First-principles data

Formula  Space group  Method  Remark  Result
amorphous La49Ti23Zr16Sc12 oxide  -  r2SCAN+rVV10  a learned potential made the glass  electronic contribution to the dielectric constant 4.49; ε$_{static}$ 24.4
Sc5Rh4Ir  P4/mmm  DFT-r2SCAN  -  number of electrons in occupied 3d states per Sc atom 1.8; normalized first moment of the occupied Sc 3d projected density of states about E$_{F}$ -2.82 eV; number of electrons in occupied 4d states per Rh atom 8.4; normalized first moment of the occupied Rh 4d projected density of states about E$_{F}$ -2.96 eV; number of electrons in occupied 5d states per Ir atom 8.1; normalized first moment of the occupied Ir 5d projected density of states about E$_{F}$ -3.22 eV
Y$_{3}$Si$_{5}$–Si(001) interface, with segregated Ba  -  r2SCAN with HSE06 band edges  this method failed its lab check  n-type barrier height 0.45 eV; p-type barrier height 0.66 eV
SrTiPb2O6  P4mm  DFT-PBEsol  -  V/N 14.0 Å^3/atom
As$_{2}$Li$_{3}$Rb$_{3}$  R-3m, no. 166  r2SCAN+rVV10 shifted to the HSE06 gap  -  refractive index in the long-wavelength limit 2.37; ion-clamped dielectric constant 5.63; refractive index n (λ = 589 nm) 2.90; long-wavelength birefringence 0.025; optical anisotropy Δn (589 nm) 0.084; absorption threshold for vertical transitions at α = 1 μm⁻¹ 1.85 eV
La2RhIr4B4  Fmmm  DFT-r2SCAN  -  shortest Ir–B bond length 2.14 angstrom; shortest Rh–B bond length 2.20 angstrom; shortest La–B bond length 3.07 angstrom
Au$_{7}$Mn  I4/mmm, no. 139  DFT-r2SCAN  -  imaginary part of the interband dielectric function at 0.5 eV 43; imaginary part of the interband dielectric function at 0.75 eV 20; imaginary part of the interband dielectric function at 1 eV 22; imaginary part of the interband dielectric function at 1.25 eV 22; imaginary part of the interband dielectric function at 1.5 eV 12; imaginary part of the interband dielectric function at 2 eV 8.6
Au$_{3}$GaLa$_{4}$  Pmm2, no. 25  DFT-r2SCAN  -  hyperbolic spectral bandwidth Δ(ħω) 0.00 eV; average imaginary part of the interband relative permittivity (800–2500 nm) 39
O$_{8}$TiV$_{3}$  Cc, no. 9  r2SCAN+U and HSE06  signs depend on the cell's orientation  piezo constant e11 0.25 C m⁻²; piezo constant e12 0.25 C m⁻²; piezo constant e13 0.03 C m⁻²; piezo constant e15 0.18 C m⁻²; piezo constant e24 -0.03 C m⁻²; piezo constant e26 -0.07 C m⁻²
Ca$_{2}$Mo$_{3}$O$_{8}$  P-1, no. 2  GW (G0W0@r2SCAN)  -  energy separation between the spin-up and spin-down valence band maxima 0.18 eV; energy separation between the spin-up and spin-down conduction band minima 0.05 eV; Z factor at the valence band edge 0.69; spectral weight of the quasiparticle peak at the CBM 0.69
Co$_{2}$Ta$_{3}$V  Fmm2, no. 42  DFT-PBEsol  -  formation energy -0.20 eV per atom
CuLaO  P4/nmm, no. 129  DFT-r2SCAN  -  formation energy -1.89 eV per atom